r2SCAN meta-GGA predicts that the Cu–La antisite pair in rhombohedral perovskite CuLaO₃ (charge: 0) has a site-exchange energy for two neighboring atoms of 5.93 eV.